Simulation summary

| Compound | Space group | Functional | Remark | Result |
|---|---|---|---|---|
| NaCaLaBr6 | P3 | HSE06 | - | unit cell volume 255.5 Å³; number of formula units Z 1 |
| Na9Li19Si7O28 | P1 | r2SCAN | - | unit-cell volume 648.9 Å³; number of atoms in the cell 63; volume per atom 10.30 Å³ |
| MgZnW2O8 | P2, monoclinic | PBE | - | unit-cell volume 136.4 Å³; number of atoms in the cell 12; volume per atom 11.37 Å³ |
| MgZnTe2 | P-4m2, tetragonal | r2SCAN+rVV10 | - | unit cell volume 122.8 Å³; number of formula units Z 1 |
| ThCr2Si2-type SrCo2P2 | - | LDA | doubtful | cell volume (Z = 2) 153.4 Å³; volume per atom 15.34 Å³ |
| NaAgTe | P4/nmm, tetragonal | PBEsol | - | unit-cell volume 148.6 Å³; number of atoms in the cell 6 |
| Sn2ZrPbO6 | P4mm | SCAN | - | unit cell volume (10 atoms) 140.1 Å³ |
| LaSb2O4Cl | P4/mmm | r2SCAN | - | conventional cell volume (Z = 1) 133.2 Å³; volume per atom 16.64 Å³ |